compound, space group, method, remark, bulk over shear modulus, longitudinal sound speed [km/s], transverse sound speed [km/s], mean sound speed [km/s], Debye temperature [K], minimum lattice thermal conductivity [W/(m K)]
Co4NiGa5, "P4/mmm, No. 123", r2SCAN, "metallic, and in good metals electrons carry most of the heat", 2.16, 5.67, 3.03, 3.39, 444, 1.3
MgRuPtSn, "Pmmm, No. 47", r2SCAN, "metallic, and in good metals electrons carry most of the heat", 2.23, 4.83, 2.56, 2.86, 338, 0.87
Na3Al(HPO4)(PO4)(OH), C2/m, r2SCAN, -, 1.89, 6.48, 3.61, 4.02, 538, 1.5
pyrochlore In2Ir2O7, -, r2SCAN, -, 2.45, 5.90, 3.03, 3.40, 450, 1.3
C11H7Co2N3O7, P-1, r2SCAN+rVV10, -, 2.03, 5.48, 2.99, 3.33, 463, 1.4
LaPdPtAl, "R3m, No. 160", r2SCAN, "metallic, and in good metals electrons carry most of the heat", 3.13, 3.92, 1.85, 2.09, 225, 0.56
B2 HfPt, -, r2SCAN, "metallic, and in good metals electrons carry most of the heat", 5.28, 3.76, 1.46, 1.66, 188, 0.54
Cs2CoI4, "Pnma, No. 62", r2SCAN+U+rVV10, -, 2.45, 2.05, 1.06, 1.18, 99, 0.18